Simulation summary

Ca2IrC2 [P-3m1] by r²SCAN => electrons per atom (filled shells, Ir 5d) 8.3, band centre from the Fermi level (filled shells, Ir 5d) -3.11 eV, electrons per atom (filled shells, C 2p) 3.5, band centre from the Fermi level (filled shells, C 2p) -5.80 eV
orthorhombic Al4 Y1 Zn1 [Cmcm, no. 63] by r²SCAN => electrons per atom (filled shells, Y 4d) 2.4, band centre from the Fermi level (filled shells, Y 4d) -2.53 eV, electrons per atom (filled shells, Zn 3d) 9.9, band centre from the Fermi level (filled shells, Zn 3d) -8.46 eV, electrons per atom (filled shells, Al 3p) 2.3, band centre from the Fermi level (filled shells, Al 3p) -3.86 eV
orthorhombic Nb2 O7 Pr1 Rb1 [Imma, no. 74] by r²SCAN => electrons per atom (filled shells, O 2p) 4.9, band centre from the valence band top (filled shells, O 2p) -2.10 eV
tetragonal Rh9 Ta2 Zn1 [P4/mmm, no. 123] by r²SCAN => electrons per atom (filled shells, Ta 5d) 3.7, band centre from the Fermi level (filled shells, Ta 5d) -3.28 eV, electrons per atom (filled shells, Rh 4d) 8.2, band centre from the Fermi level (filled shells, Rh 4d) -2.85 eV, electrons per atom (filled shells, Zn 3d) 10, band centre from the Fermi level (filled shells, Zn 3d) -7.00 eV
triclinic Au1 Ga1 Zn6 [P1̄, no. 2] by r²SCAN => electrons per atom (filled shells, Au 5d) 9.7, band centre from the Fermi level (filled shells, Au 5d) -5.17 eV, electrons per atom (filled shells, Zn 3d) 10, band centre from the Fermi level (filled shells, Zn 3d) -7.81 eV, electrons per atom (filled shells, Ga 4s) 1.6, band centre from the Fermi level (filled shells, Ga 4s) -6.76 eV
monoclinic Fe1 Li2 O8 P2 V1 [P2₁/m, no. 11] by r2SCAN+U => electrons per atom (filled shells, Fe 3d) 6.2, band centre from the valence band top (filled shells, Fe 3d) -4.35 eV, electrons per atom (filled shells, V 3d) 3.5, band centre from the valence band top (filled shells, V 3d) -0.81 eV, electrons per atom (filled shells, P 3p) 1.1, band centre from the valence band top (filled shells, P 3p) -8.11 eV
orthorhombic Au1 Ca1 Cd1 In1 [Cmc2₁, no. 36] by r²SCAN => electrons per atom (filled shells, Au 5d) 9.7, band centre from the Fermi level (filled shells, Au 5d) -4.99 eV, electrons per atom (filled shells, Cd 4d) 10, band centre from the Fermi level (filled shells, Cd 4d) -9.19 eV, electrons per atom (filled shells, In 5s) 1.5, band centre from the Fermi level (filled shells, In 5s) -5.64 eV
Cs3Ce3PuSe8 [R-3m] by r2SCAN+rVV10 => electrons per atom (filled shells, Cs 5p) 6.0, band centre from the Fermi level (filled shells, Cs 5p) -8.94 eV, electrons per atom (filled shells, Ce 5d) 1.8, electrons per atom (filled shells, Pu 6d) 2.1
orthorhombic Fe1 Ga4 Ir1 Y2 [Amm2, no. 38] by r²SCAN => electrons per atom (filled shells, Ga 4s) 1.1, band centre from the Fermi level (filled shells, Ga 4s) -6.79 eV, electrons per atom (filled shells, Ga 4p) 2.3, band centre from the Fermi level (filled shells, Ga 4p) -2.99 eV
tetragonal Mg1 Mn3 Te4 [P4̄m2, no. 115] by r2SCAN+rVV10 => electrons per atom (filled shells, Mn 3d) 5.4, band centre from the valence band top (filled shells, Mn 3d) -2.64 eV, electrons per atom (filled shells, Te 5s) 1.8, band centre from the valence band top (filled shells, Te 5s) -10.37 eV, electrons per atom (filled shells, Te 5p) 5.1, band centre from the valence band top (filled shells, Te 5p) -1.90 eV
CrNiGe [P-62m] by r²SCAN => electrons per atom (filled shells, Ge 4p) 3.2, band centre from the Fermi level (filled shells, Ge 4p) -3.94 eV
Ca3Cu2Al7 [R-3m] by r²SCAN => electrons per atom (filled shells, Cu 3d) 9.7, band centre from the Fermi level (filled shells, Cu 3d) -3.66 eV, electrons per atom (filled shells, Al 3p) 2.6, band centre from the Fermi level (filled shells, Al 3p) -2.98 eV
rhombohedral Ni1 Si1 Sr2 [R3m, no. 160] by r2SCAN+rVV10 => electrons per atom (filled shells, Ni 3d) 9.0, band centre from the Fermi level (filled shells, Ni 3d) -1.79 eV, electrons per atom (filled shells, Si 3p) 3.7, band centre from the Fermi level (filled shells, Si 3p) -2.33 eV
La2Rh3Cu [R-3m] by r²SCAN => electrons per atom (filled shells, La 5d) 2.3, band centre from the Fermi level (filled shells, La 5d) -2.75 eV, electrons per atom (filled shells, La 4f) 0.3, band centre from the Fermi level (filled shells, La 4f) -1.96 eV, electrons per atom (filled shells, Rh 4d) 8.3, band centre from the Fermi level (filled shells, Rh 4d) -2.32 eV
rhombohedral Br8 K3 Li3 Mg1 [R3̄m, no. 166] by r2SCAN+rVV10 => electrons per atom (filled shells, K 3p) 6.0, band centre from the valence band top (filled shells, K 3p) -11.86 eV, electrons per atom (filled shells, Br 4p) 5.7, band centre from the valence band top (filled shells, Br 4p) -1.04 eV
LaNiP [P63/mmc] by r²SCAN => electrons per atom (filled shells, La 5d) 2.2, electrons per atom (filled shells, La 4f) 0.2, band centre from the Fermi level (filled shells, La 4f) -1.97 eV, electrons per atom (filled shells, Ni 3d) 8.9, band centre from the Fermi level (filled shells, Ni 3d) -1.89 eV, electrons per atom (filled shells, P 3p) 3.9